Computed values

LDA+SOC predicts that orthorhombic PdMnP in Pmmn, orthorhombic (up-down-up-down spin configuration) has a maximum local spin moment of 0.000 μ_B. DFT-PBEsol gives monoclinic ErNa₃Cl₆ in P2₁/c, monoclinic a maximum local spin moment of 2.842 μ_B.